First-principles data

formula  symmetry  theory  result
Sc4P3Se  No. 65  DFT (r2SCAN)  minimum scandium–phosphorus bond distance d_min 2.61 Å; minimum scandium–selenium bond distance d_min 2.73 Å
AgCu2TeO6  No. 15  DFT (r2SCAN)  minimum copper–oxygen bond distance d_min 1.91 Å; minimum tellurium–oxygen bond distance d_min 1.93 Å; minimum silver–oxygen bond distance d_min 2.16 Å
NaPdUSe3  No. 63  DFT (r2SCAN)  minimum palladium–selenium bond distance d_min 2.51 Å; minimum uranium–selenium bond distance d_min 2.82 Å; minimum sodium–selenium bond distance d_min 3.14 Å
Fe4OF7  No. 8  r2SCAN+U  minimum iron–oxygen bond distance d_min 1.80 Å; minimum iron–fluorine bond distance d_min 1.98 Å
Ti3Fe5As4  No. 6  DFT (r2SCAN)  minimum iron–arsenic bond distance d_min 2.39 Å; minimum titanium–arsenic bond distance d_min 2.58 Å
TiV6Mo3  No. 11  DFT (r2SCAN)  minimum vanadium–molybdenum bond distance d_min 2.58 Å; nearest-neighbour V–V distance 2.61 Å; minimum titanium–vanadium bond distance d_min 2.68 Å
PbTe2  No. 58  r2SCAN+rVV10  nearest-neighbour Te–Te distance 2.76 Å; minimum lead–tellurium bond distance d_min 3.22 Å
CsCl-type PdBe  -  DFT (r2SCAN)  minimum palladium–beryllium bond distance d_min 2.44 Å
SrMg2VF8  No. 65  r2SCAN+U  minimum magnesium–fluorine bond distance d_min 1.95 Å; minimum vanadium–fluorine bond distance d_min 2.08 Å; minimum strontium–fluorine bond distance d_min 2.34 Å
IrCu3Zn4  Pmma  DFT (r2SCAN)  minimum copper–zinc bond distance d_min 2.55 Å; minimum iridium–zinc bond distance d_min 2.60 Å
Sc2(SeO3)(SeO4)(TeO3)  P21/c  DFT (r2SCAN)  minimum selenium–oxygen bond distance d_min 1.63 Å; minimum tellurium–oxygen bond distance d_min 1.84 Å; minimum scandium–oxygen bond distance d_min 1.99 Å
Sc2NiAgC  No. 123  DFT (r2SCAN)  minimum nickel–carbon bond distance d_min 1.84 Å; minimum scandium–carbon bond distance d_min 2.29 Å; minimum scandium–silver bond distance d_min 2.94 Å
Cs2RbNp3O12  No. 166  DFT (r2SCAN)  minimum neptunium–oxygen bond distance d_min 1.81 Å; minimum rubidium–oxygen bond distance d_min 2.99 Å; minimum cesium–oxygen bond distance d_min 3.11 Å
SrScPd2Al  I-4m2  DFT (r2SCAN)  minimum palladium–aluminum bond distance d_min 2.65 Å; minimum scandium–palladium bond distance d_min 2.65 Å; minimum strontium–palladium bond distance d_min 3.34 Å
Ba4HfIr3O12  No. 166  DFT (r2SCAN)  minimum iridium–oxygen bond distance d_min 2.00 Å; minimum hafnium–oxygen bond distance d_min 2.06 Å; minimum barium–oxygen bond distance d_min 2.83 Å
CoSbS  No. 61  DFT (r2SCAN)  minimum cobalt–sulfur bond distance d_min 2.27 Å; minimum cobalt–antimony bond distance d_min 2.51 Å
Mg2Pd3Cu2  C2/m  DFT (r2SCAN)  nearest-neighbour Cu–Cu distance 2.44 Å; minimum palladium–copper bond distance d_min 2.60 Å; minimum magnesium–copper bond distance d_min 2.68 Å
CaCu3O4  No. 65  DFT (r2SCAN)  minimum copper–oxygen bond distance d_min 1.92 Å; minimum calcium–oxygen bond distance d_min 2.50 Å
Ba2PdZn6  P-3m1  DFT (r2SCAN)  minimum palladium–zinc bond distance d_min 2.58 Å; minimum barium–zinc bond distance d_min 3.34 Å
BiSbTe  Pnma  r2SCAN+rVV10  nearest-neighbour Sb–Sb distance 2.88 Å; minimum bismuth–antimony bond distance d_min 3.00 Å; minimum bismuth–tellurium bond distance d_min 3.01 Å
Ba2SrIr  No. 65  r2SCAN+rVV10  minimum barium–iridium bond distance d_min 2.98 Å; minimum strontium–iridium bond distance d_min 3.03 Å
NaBeSb  P63/mmc  DFT (r2SCAN)  minimum beryllium–antimony bond distance d_min 2.40 Å; minimum sodium–beryllium bond distance d_min 3.34 Å
K3Zn2SnF9  No. 164  DFT (r2SCAN)  minimum zinc–fluorine bond distance d_min 2.00 Å; minimum tin–fluorine bond distance d_min 2.33 Å; minimum potassium–fluorine bond distance d_min 2.78 Å
BaAcCrO4  No. 107  r2SCAN+U  minimum chromium–oxygen bond distance d_min 1.99 Å; minimum actinium–oxygen bond distance d_min 2.57 Å; minimum barium–oxygen bond distance d_min 2.63 Å
Ba3NbAs3O  Pnma  r2SCAN+rVV10  minimum niobium–oxygen bond distance d_min 1.87 Å; minimum niobium–arsenic bond distance d_min 2.46 Å; minimum barium–oxygen bond distance d_min 2.64 Å
SrCa2BiN  No. 123  r2SCAN+rVV10  minimum calcium–nitrogen bond distance d_min 2.45 Å; minimum strontium–nitrogen bond distance d_min 2.58 Å; minimum strontium–bismuth bond distance d_min 3.47 Å
EuGa2  No. 74  DFT (r2SCAN)  nearest-neighbour Ga–Ga distance 2.64 Å; minimum europium–gallium bond distance d_min 3.11 Å
LiCdBO3  P-6  DFT (r2SCAN)  minimum boron–oxygen bond distance d_min 1.38 Å; minimum lithium–oxygen bond distance d_min 1.92 Å; minimum cadmium–oxygen bond distance d_min 2.22 Å
SrY12Ni6  Im-3  DFT (r2SCAN)  nearest-neighbour Ni–Ni distance 2.41 Å; minimum yttrium–nickel bond distance d_min 2.64 Å; minimum strontium–yttrium bond distance d_min 3.69 Å
Cs2K(CO3)2  No. 12  DFT (r2SCAN)  minimum carbon–oxygen bond distance d_min 1.28 Å; minimum potassium–oxygen bond distance d_min 2.69 Å; minimum cesium–oxygen bond distance d_min 3.14 Å
La3ScMg  No. 12  DFT (r2SCAN)  nearest-neighbour La–La distance 3.38 Å; minimum scandium–magnesium bond distance d_min 3.38 Å; nearest-neighbour Sc–Sc distance 3.38 Å; minimum lanthanum–scandium bond distance d_min 3.45 Å
BaSrPb  No. 62  DFT (r2SCAN)  minimum strontium–lead bond distance d_min 3.42 Å; minimum barium–lead bond distance d_min 3.63 Å